[rev-vdW-DF2] TeO2Cl2 (space group Fdd2): volume of the conventional unit cell (Z = 8) = 972.6 Å³
[GGA-PBE] Li2GaSb (space group Fm-3m): unit cell volume (16 atoms) = 307.6 Å³
[r²SCAN] Nb4Rh3Pt2 (space group C2/m): unit-cell volume (Z = 2) = 282.8 Å³, volume per atom = 15.71 Å³
[r²SCAN] Ba4Ir2O9 (space group P321): cell volume = 751.1 Å³, number of atoms in the cell = 45
[r2SCAN+rVV10] Zr4NiGa (space group I422): cell volume V (Z = 2) = 229.3 Å³
[PET-MAD-S 1.6+D3(BJ) (machine-learned potential)] trigonal Te (space group P3121): cell volume V (3 atoms) = 104.7 Å³
[PET-OMat-S (machine-learned potential)] Ti2GaAl (space group Pmmm): volume of the conventional unit cell = 63.90 Å³, number of formula units Z = 1
[r²SCAN] InAuSb2 (space group Cmmm): unit cell volume = 210.3 Å³, number of atoms in the cell = 8
[GGA-PBEsol] Ca3Ni2Ge3 (space group Cmcm): unit cell volume (32 atoms) = 616.6 Å³, volume per atom = 19.27 Å³
[r2SCAN+rVV10] SrMg2Bi2 (space group I4/mmm): unit cell volume (10 atoms) = 306.2 Å³
[LDA] WC-type ZrS: unit cell volume (Z = 1) = 34.08 Å³, volume per atom = 17.04 Å³
[LDA] SnHf2SiO8 (space group C2/m): volume of the unit cell = 261.5 Å³, number of atoms in the cell = 24, volume per atom = 10.90 Å³
[r2SCAN+rVV10] CdI2 (space group R-3m): volume of the conventional unit cell (hexagonal axes, 18 atoms) = 646.0 Å³, volume per atom = 35.89 Å³
[GGA-PBEsol] TaCu (space group Cmcm): cell volume V (8 atoms) = 116.4 Å³
[r²SCAN] RaAl(BO3)F2 (space group P-62c): unit cell volume (16 atoms) = 204.6 Å³
[r²SCAN] LaIr2P (space group P4/nmm): volume of the unit cell = 157.3 Å³, number of formula units Z = 2
[r²SCAN] Ta4Au (space group Fmmm): conventional cell volume = 357.6 Å³, number of atoms in the cell = 20
[GGA-PBEsol] Ti3Au2Ga (space group P4/mmm): volume of the conventional unit cell = 95.30 Å³, number of atoms in the cell = 6
[SevenNet-0 (machine-learned potential)] Mn2FeCoN4 (space group I-4): conventional cell volume (Z = 2) = 155.3 Å³
[HSE] RuPt4 (space group I4/m): unit-cell volume (10 atoms) = 147.2 Å³, volume per atom = 14.72 Å³
[r2SCAN+D3] Br (space group I4_1/amd): volume of the unit cell = 228.2 Å³, number of atoms in the cell = 8
[r²SCAN] TlSe-type InTe: cell volume = 533.1 Å³, number of atoms in the cell = 16
[HSEsol] Nd3Si6N11 (space group P4bm): cell volume V = 484.4 Å³, number of formula units Z = 2, volume per atom = 12.11 Å³
[r2SCAN+rVV10] Ti2SnO6 (space group P2_1/c): unit-cell volume = 194.2 Å³, number of atoms in the cell = 18
[r²SCAN] Ag3ZrF7 (space group Cm): unit cell volume = 319.6 Å³, number of atoms in the cell = 22
[GGA-PBEsol] Pd2TiTe2 (space group I-42d): volume of the conventional unit cell = 455.0 Å³, number of atoms in the cell = 20, volume per atom = 22.75 Å³
[r²SCAN] Na4SnSe4 (space group P-42_1c): unit-cell volume (Z = 2) = 486.7 Å³
[GGA-PBEsol] HfFe2 (space group Fd-3m): unit cell volume (Z = 8) = 324.5 Å³
[r2SCAN+rVV10] CsCe2As3 (space group P-3m1): unit cell volume = 187.1 Å³, number of atoms in the cell = 6, volume per atom = 31.19 Å³
[RPBE] B1 NbC: unit cell volume (8 atoms) = 90.97 Å³
[PBEsol+U] Cu2HgSiSe4 (space group I-42m): conventional cell volume = 354.0 Å³, number of atoms in the cell = 16
[r²SCAN] Hf2Mo (space group Cmcm): unit-cell volume (12 atoms) = 236.9 Å³